We ran r2SCAN on BaCu4SnP2 [P4/mmm, #123] and found that its principal component of the electric field gradient at the barium site is -4.40 ×10²¹ V/m², its barium electric field gradient (EFG) asymmetry parameter is 0.00, its unsigned quadrupole coupling constant (QCC) of Ba is 25.1 MHz, its highest pure quadrupole resonance frequency of barium is 12.6 MHz, its principal component of the electric field gradient at the copper site is -5.02 ×10²¹ V/m² and its copper electric field gradient (EFG) asymmetry parameter is 0.01. When AgMnIrO6 [P-31c, #163] is calculated with r2SCAN, the principal component of the electric field gradient at the oxygen site is -6.32 ×10²¹ V/m², the oxygen electric field gradient (EFG) asymmetry parameter is 0.69, the unsigned quadrupole coupling constant (QCC) of O is 3.91 MHz and the highest pure quadrupole resonance frequency of oxygen is 1.09 MHz. We ran r2SCAN on Sc6SiTe3S2 [C2/m, #12] and found that its principal component of the electric field gradient at the silicon site is 0.32 ×10²¹ V/m², its silicon electric field gradient (EFG) asymmetry parameter is 0.16, its principal component of the electric field gradient at the sulfur site is -0.74 ×10²¹ V/m², its sulfur electric field gradient (EFG) asymmetry parameter is 0.01, its unsigned quadrupole coupling constant (QCC) of S is 1.24 MHz and its highest pure quadrupole resonance frequency of sulfur is 0.622 MHz. When CaSb3O(PO4)3 [P21/m, #11] is calculated with r2SCAN, the principal component of the electric field gradient at the calcium site is -5.97 ×10²¹ V/m², the calcium electric field gradient (EFG) asymmetry parameter is 0.02, the unsigned quadrupole coupling constant (QCC) of Ca is 5.89 MHz and the highest pure quadrupole resonance frequency of calcium is 1.26 MHz. We ran r2SCAN on Sr2Cu2Sn [C2/c, #15] and found that its principal component of the electric field gradient at the strontium site is 3.95 ×10²¹ V/m², its strontium electric field gradient (EFG) asymmetry parameter is 0.49, its unsigned quadrupole coupling constant (QCC) of Sr is 29.1 MHz, its highest pure quadrupole resonance frequency of strontium is 4.76 MHz, its principal component of the electric field gradient at the copper site is 8.27 ×10²¹ V/m² and its copper electric field gradient (EFG) asymmetry parameter is 0.13. When RaSr2O3 [P-3m1, #164] is calculated with r2SCAN, the principal component of the electric field gradient at the radium site is -34.0 ×10²¹ V/m², the radium electric field gradient (EFG) asymmetry parameter is 0.00, the principal component of the electric field gradient at the strontium site is 2.62 ×10²¹ V/m², the strontium electric field gradient (EFG) asymmetry parameter is 0.00, the unsigned quadrupole coupling constant (QCC) of Sr is 19.3 MHz and the highest pure quadrupole resonance frequency of strontium is 3.22 MHz. When CaFeSi2O6 [C2/c, #15] is calculated with r2SCAN+U, the principal component of the electric field gradient at the calcium site is 3.85 ×10²¹ V/m², the calcium electric field gradient (EFG) asymmetry parameter is 0.88, the unsigned quadrupole coupling constant (QCC) of Ca is 3.80 MHz, the highest pure quadrupole resonance frequency of calcium is 0.746 MHz, the principal component of the electric field gradient at the iron site is 19.2 ×10²¹ V/m² and the iron electric field gradient (EFG) asymmetry parameter is 0.22. When Mg30NiVO32 [P4/mmm] is calculated with r2SCAN+U, the principal component of the electric field gradient at the nickel site is -1.04 ×10²¹ V/m², the nickel electric field gradient (EFG) asymmetry parameter is 0.00, the unsigned quadrupole coupling constant (QCC) of Ni is 4.07 MHz, the highest pure quadrupole resonance frequency of nickel is 2.03 MHz, the principal component of the electric field gradient at the vanadium site is 0.32 ×10²¹ V/m² and the vanadium electric field gradient (EFG) asymmetry parameter is 0.00. We ran r2SCAN on Sr2MgGa3Sn4 [P-4m2, #115] and found that its principal component of the electric field gradient at the strontium site is -0.09 ×10²¹ V/m², its strontium electric field gradient (EFG) asymmetry parameter is 0.09, its unsigned quadrupole coupling constant (QCC) of Sr is 0.665 MHz, its highest pure quadrupole resonance frequency of strontium is 0.111 MHz, its principal component of the electric field gradient at the magnesium site is -0.39 ×10²¹ V/m² and its magnesium electric field gradient (EFG) asymmetry parameter is 0.00. We ran r2SCAN+rVV10 on K2Sc2PaS6 [C2/m] and found that its principal component of the electric field gradient at the potassium site is -2.04 ×10²¹ V/m², its potassium electric field gradient (EFG) asymmetry parameter is 0.01, its unsigned quadrupole coupling constant (QCC) of K is 2.97 MHz, its highest pure quadrupole resonance frequency of potassium is 1.49 MHz, its principal component of the electric field gradient at the scandium site is 0.53 ×10²¹ V/m² and its scandium electric field gradient (EFG) asymmetry parameter is 0.36. When AgGa3As2Se2 [P-4m2, #115] is calculated with r2SCAN, the principal component of the electric field gradient at the selenium site is -23.8 ×10²¹ V/m² and the selenium electric field gradient (EFG) asymmetry parameter is 0.58. We ran r2SCAN on LaY2Si6 [P6/mmm, #191] and found that its principal component of the electric field gradient at the silicon site is -2.31 ×10²¹ V/m² and its silicon electric field gradient (EFG) asymmetry parameter is 0.46. When Na2Ga2GeS6 [Fdd2, #43] is calculated with r2SCAN, the principal component of the electric field gradient at the sodium site is 1.01 ×10²¹ V/m², the sodium electric field gradient (EFG) asymmetry parameter is 0.73, the unsigned quadrupole coupling constant (QCC) of Na is 2.55 MHz, the highest pure quadrupole resonance frequency of sodium is 1.38 MHz, the principal component of the electric field gradient at the gallium site is -3.40 ×10²¹ V/m² and the gallium electric field gradient (EFG) asymmetry parameter is 0.66. We ran r2SCAN on Zr2CoNi3Si4 [P-4m2, #115] and found that its principal component of the electric field gradient at the zirconium site is 3.51 ×10²¹ V/m², its zirconium electric field gradient (EFG) asymmetry parameter is 0.16, its unsigned quadrupole coupling constant (QCC) of Zr is 14.9 MHz, its highest pure quadrupole resonance frequency of zirconium is 4.45 MHz, its principal component of the electric field gradient at the cobalt site is -2.35 ×10²¹ V/m² and its cobalt electric field gradient (EFG) asymmetry parameter is 0.00. We ran r2SCAN on TiNbCu [P4/nmm, #129] and found that its principal component of the electric field gradient at the titanium site is 1.23 ×10²¹ V/m², its titanium electric field gradient (EFG) asymmetry parameter is 0.00, its unsigned quadrupole coupling constant (QCC) of Ti is 7.36 MHz, its highest pure quadrupole resonance frequency of titanium is 1.58 MHz, its principal component of the electric field gradient at the niobium site is 2.36 ×10²¹ V/m² and its niobium electric field gradient (EFG) asymmetry parameter is 0.00. When Hf2FePdCu2Al2 [P-4m2, #115] is calculated with r2SCAN, the principal component of the electric field gradient at the palladium site is -1.01 ×10²¹ V/m², the palladium electric field gradient (EFG) asymmetry parameter is 0.00, the unsigned quadrupole coupling constant (QCC) of Pd is 16.1 MHz, the highest pure quadrupole resonance frequency of palladium is 4.83 MHz, the principal component of the electric field gradient at the aluminum site is -0.42 ×10²¹ V/m² and the aluminum electric field gradient (EFG) asymmetry parameter is 0.53. When Nb5Rh4Cu [P4/mmm, #123] is calculated with r2SCAN, the principal component of the electric field gradient at the copper site is -1.61 ×10²¹ V/m², the copper electric field gradient (EFG) asymmetry parameter is 0.00, the unsigned quadrupole coupling constant (QCC) of Cu is 8.56 MHz and the highest pure quadrupole resonance frequency of copper is 4.28 MHz. When Na2Hf2ZrS6 [C2/m, #12] is calculated with r2SCAN, the principal component of the electric field gradient at the sodium site is -0.32 ×10²¹ V/m², the sodium electric field gradient (EFG) asymmetry parameter is 0.02, the unsigned quadrupole coupling constant (QCC) of Na is 0.804 MHz, the highest pure quadrupole resonance frequency of sodium is 0.402 MHz, the principal component of the electric field gradient at the hafnium site is -5.88 ×10²¹ V/m² and the hafnium electric field gradient (EFG) asymmetry parameter is 0.18. When TiMoAl2 [P4/mmm] is calculated with r2SCAN, the principal component of the electric field gradient at the titanium site is 3.45 ×10²¹ V/m², the titanium electric field gradient (EFG) asymmetry parameter is 0.00, the unsigned quadrupole coupling constant (QCC) of Ti is 20.6 MHz, the highest pure quadrupole resonance frequency of titanium is 4.42 MHz, the principal component of the electric field gradient at the molybdenum site is -2.07 ×10²¹ V/m² and the molybdenum electric field gradient (EFG) asymmetry parameter is 0.00. When YHf2In4 [I4/mmm, #139] is calculated with r2SCAN, the principal component of the electric field gradient at the indium site is -13.1 ×10²¹ V/m², the indium electric field gradient (EFG) asymmetry parameter is 0.02, the unsigned quadrupole coupling constant (QCC) of In is 244 MHz and the highest pure quadrupole resonance frequency of indium is 40.6 MHz. When La2Rh4InGe3 [P-4m2, #115] is calculated with r2SCAN, the principal component of the electric field gradient at the lanthanum site is 6.32 ×10²¹ V/m², the lanthanum electric field gradient (EFG) asymmetry parameter is 0.13, the unsigned quadrupole coupling constant (QCC) of La is 31.5 MHz, the highest pure quadrupole resonance frequency of lanthanum is 6.73 MHz, the principal component of the electric field gradient at the indium site is -6.85 ×10²¹ V/m² and the indium electric field gradient (EFG) asymmetry parameter is 0.00. When La7Pt2Zn [P4/mbm] is calculated with r2SCAN, the principal component of the electric field gradient at the zinc site is 0.37 ×10²¹ V/m², the zinc electric field gradient (EFG) asymmetry parameter is 0.00, the unsigned quadrupole coupling constant (QCC) of Zn is 1.08 MHz and the highest pure quadrupole resonance frequency of zinc is 0.324 MHz. When Ba2Ca2Mg15 [R-3m] is calculated with r2SCAN, the principal component of the electric field gradient at the barium site is 1.83 ×10²¹ V/m², the barium electric field gradient (EFG) asymmetry parameter is 0.00, the unsigned quadrupole coupling constant (QCC) of Ba is 10.4 MHz, the highest pure quadrupole resonance frequency of barium is 5.21 MHz, the principal component of the electric field gradient at the calcium site is 4.37 ×10²¹ V/m² and the calcium electric field gradient (EFG) asymmetry parameter is 0.00. When CaSnGeO5 [C2/c] is calculated with r2SCAN, the principal component of the electric field gradient at the germanium site is 2.52 ×10²¹ V/m², the germanium electric field gradient (EFG) asymmetry parameter is 0.94, the unsigned quadrupole coupling constant (QCC) of Ge is 12.0 MHz and the highest pure quadrupole resonance frequency of germanium is 1.84 MHz.